First-principles data

compound	symmetry	functional	largest atomic moment [μB]	magnetisation [T]	lead of parallel spins over the best other order [meV per magnetic atom]
Bi3Ni2TaO9	P-3m1	r²SCAN+U	1.64	0.00	-69